HSE06@PBE predicts that layered hexagonal MgMoN2 ((0001) plane strained biaxially by -1%) has a computed band gap of 1.57 eV.